First-principles data

r2SCAN+rVV10 gives Y₂C (diyttrium carbide) (#164) a unit cell volume (Z = 1) of 69.69 Å³. DFT (PBEsol) gives LiAuSn2 (P-3m1) a unit cell volume (4 atoms) of 87.82 Å³. HSE06 hybrid DFT predicts that Mg₂CdHg₄Te₇ (#160) has a unit cell volume (hexagonal axes) of 1465 Å³ and a number of atoms in the cell of 42. MACE-MPA-0 (machine-learned potential) gives CoPSe (Pmn21) a unit cell volume of 90.25 Å³ and a number of formula units Z of 2. r2SCAN+rVV10 predicts that Na₃TcBr₈ (#21) has a unit cell volume of 704.2 Å³ and a number of formula units Z of 2. r2SCAN+U predicts that InPuO₄ (#65) has a unit cell volume of 164.4 Å³ and a number of atoms in the cell of 12. r2SCAN meta-GGA predicts that BaMnRuP2 (Cmme) has a unit cell volume of 404.2 Å³ and a number of formula units Z of 4. r2SCAN+rVV10 predicts that Na₂TaNbO₆ (#146) has a unit cell volume (hexagonal axes) of 356.9 Å³ and a number of formula units Z of 3.